Calculated properties

formula	symmetry	case	method	remark	result
Hg1 Mg1 P4 Si2	#82	Vac_Si defect, site 2d at 0 0.5 0.75	r2SCAN with HSE06 band edges	further charges may be stable	ε(-4/-2) − Ev 2.07 eV; Ec − ε(-4/-2) 0.13 eV
amorphous Si3N4	-	Bi_Si defect, mean over sites, Fermi level at the valence band's top, against rhombohedral Bi and Si	DFT-r2SCAN	the same calculation in HSE06 failed its lab check in oxides; a learned potential made the glass	formation energy in charge state +1 6.20 eV; formation energy in charge state 0 6.33 eV; formation energy in charge state -1 7.02 eV; formation energy in charge state -2 9.79 eV
Br7 Ca2 Cs1 Li2	#139	-	r2SCAN+rVV10	-	minimum lithium–bromine bond distance d_min 2.78 Å; minimum calcium–bromine bond distance d_min 2.82 Å; minimum cesium–bromine bond distance d_min 3.99 Å
orthorhombic Cu2ZnSiS4(010) grown on tetragonal InGaSb2(100) [zincblende (110)]	-	-	r2SCAN+rVV10	-	ideal work of separation (W_sep) 0.559 J/m²; shortest interatomic distance across the interface 2.58 Å; interface dipole potential 0.124 eV
ZrSe2	R-3m	-	r2SCAN+rVV10	-	highest phonon frequency ω_max 264 1/cm; zone-center wavenumber νLO of the highest longitudinal mode 263 1/cm; first moment of the normalized phonon density of states 147 1/cm; θD (from mean phonon frequency) 283 K; maximum phonon gap 0 1/cm; zero-point vibrational energy 27.4 meV per atom
Cs2 I6 V1	#166	-	r2SCAN+U+rVV10	-	V/N 40.6 Å³ per atom
Ba2Cu(BO3)2	C2/m	-	DFT-r2SCAN	-	modulus of rigidity 28.5 GPa; E-modulus 75.7 GPa; negative ratio of transverse to axial strain 0.33; ρ 5.04 g cm⁻³; incompressibility K 56.9 GPa; universal anisotropic index 3.3
Ta3NbCo4Ge4	P-43m	-0.5% uniaxial strain along [110]	DFT-r2SCAN	-	calculated VBM–CBM gap 1.37 eV
Ba10 Cu1 O20 Ru4	#87	-	r2SCAN+U	-	electric field gradient (EFG) Vzz at copper nuclei 17.3 ×10²¹ V/m²; (Vxx − Vyy)/Vzz at the Cu site 0.19; abs(CQ) for Cu 91.8 MHz; highest pure quadrupole resonance frequency of copper 46.2 MHz; electric field gradient (EFG) Vzz at ruthenium nuclei -6.97 ×10²¹ V/m²; (Vxx − Vyy)/Vzz at the Ru site 0.91
rhombohedral IrF3(10-11)/cubic Ca3BiN(100)	-	-	r2SCAN+rVV10 with HSE06 band edges	-	hole barrier from IrF3 into Ca3BiN -2.40 eV; electron barrier from Ca3BiN into IrF3 0.126 eV
petedunnite (CaZnSi2O6)	-	-	DFT-r2SCAN	-	root-mean-square displacement of Ca along one axis at 0 K 0.049 Å; root-mean-square displacement of Zn along one axis at 0 K 0.041 Å; root-mean-square displacement of Si along one axis at 0 K 0.040 Å; root-mean-square displacement of O along one axis at 0 K 0.055 Å
Bi1 Cu1 S3 Sr1	#63	-	r2SCAN shifted to the HSE06 gap	-	refractive index extrapolated to infinite wavelength 2.81; ε∞ 7.87; refractive index at 589 nm 3.10; optical anisotropy Δn in the long-wavelength limit 0.171; Δn(589 nm) 0.317; direct optical absorption onset E_onset at 1 μm⁻¹ 2.51 eV